Calculated properties

At the r²SCAN+rVV10 level, a film of WC-type MoP(101̄1) on rhombohedral Al₂O₃(0001) shows a minimum interfacial distance of 2.40 Å and an interface dipole potential of 0.440 eV.

According to r²SCAN+rVV10, P63/mmc Ti2AlN(0001) on P6322 BaAl2O4(0001) has a minimum interfacial distance of 2.28 Å and an interface dipole potential of 2.28 eV.

At the r²SCAN+rVV10 level, a film of hexagonal Mg(0001) on cubic LaP(100) shows a minimum interfacial distance of 2.60 Å and an interface dipole potential of 0.413 eV.

According to r²SCAN+rVV10, a film of cubic TiN(100) on cubic CdS(100) has a minimum interfacial distance of 2.39 Å and an interface dipole potential of -1.09 eV.

At the r²SCAN+rVV10 level, a film of tetragonal TaAs(001) on cubic Nb₃Pt(100) shows a minimum interfacial distance of 2.50 Å and a contact potential difference Φ(film) − Φ(substrate) of -0.0995 eV.

According to r²SCAN+rVV10, a film of delafossite PtCoO₂(0001) on rhombohedral Bi₂Te₂Se(0001) has a minimum interfacial distance of 2.50 Å.

According to r²SCAN+rVV10, a film of cubic MgAg(100) on orthorhombic LaYO₃(100) has a minimum interfacial distance of 1.97 Å and an interface dipole potential of 1.39 eV.

At the r²SCAN+rVV10 level, C2/m NbAs2(20-1) on Fd-3m C(110) shows a minimum interfacial distance of 2.02 Å.

At the r²SCAN+rVV10 level, a film of orthorhombic HfSi₂(010) on c-BN(100) shows a minimum interfacial distance of 2.00 Å and an interface dipole potential of -0.96 eV.

At the r²SCAN+rVV10 level, Pm-3m ScPd3(110) on Fm-3m Li2Te(111) shows a minimum interfacial distance of 2.58 Å and an interface dipole potential of 1.41 eV.

At the r²SCAN+rVV10 level, a film of B20 PdGa(110) on rhombohedral GeTe(112̄0) shows a minimum interfacial distance of 2.45 Å and an interface dipole potential of -0.27 eV.

At the r²SCAN+rVV10 level, P21/m Ta2Se3(10-1) on Immm Sr2PdO3(001) shows a minimum interfacial distance of 3.07 Å and an interface dipole potential of 1.57 eV.

According to r²SCAN+rVV10, a film of B2 HoRh(111) on rhombohedral GeSb₂Te₄(0001) has a minimum interfacial distance of 2.60 Å and an interface dipole potential of -1.62 eV.

At the r²SCAN+rVV10 level, a film of δ-NbN(100) on tetragonal BAsO₄(100) shows a minimum interfacial distance of 1.93 Å and an interface dipole potential of -3.09 eV.

At the r²SCAN+rVV10 level, Fm-3m YH2(111) on Fm-3m CaF2(111), fit 2 shows a minimum interfacial distance of 2.25 Å and an interface dipole potential of 1.45 eV.

At the r²SCAN+rVV10 level, Fd-3m HfW2(111) on R-3m KNdTe2(0001) shows a minimum interfacial distance of 3.35 Å and an interface dipole potential of 2.82 eV.